## rocksalt GeS [Fm-3m]
DFT-LDA results
unit cell volume: 147.9 Å³
number of atoms in the cell: 8

## cubic GdPtCu4 [F-43m]
r2SCAN+rVV10 results
unit cell volume: 341.8 Å³
number of formula units Z: 4

## trigonal SrAl2H2 [P-3m1]
DFT (PBEsol) results
unit cell volume (5 atoms): 80.05 Å³
volume per atom: 16.01 Å³

## tetragonal Mg2BC2 [I4/mmm]
PET-OMat-S (machine-learned potential) results
unit cell volume: 117.2 Å³
number of atoms in the cell: 10
volume per atom: 11.72 Å³

## CeTi2Si2Sb [P4mm]
DFT (PBE) results
unit cell volume: 123.7 Å³
number of atoms in the cell: 6

## rhombohedral MnBi2AlO6 [R3]
DFT (PBEsol) results
unit cell volume (hexagonal axes): 347.4 Å³
number of formula units Z: 3

## monoclinic Ba2Cd [C2/m]
HSE06 hybrid DFT results
unit cell volume (6 atoms): 288.8 Å³
volume per atom: 48.13 Å³

## V5O9 [C2/m]
r2SCAN meta-GGA results
unit cell volume: 308.6 Å³
number of atoms in the cell: 28